Calculated properties

r²SCAN predicts that Rb2Si3O7 (space group R-3m) has a unit-cell volume (hexagonal axes) of 438.1 Å³ and a number of atoms in the cell of 36.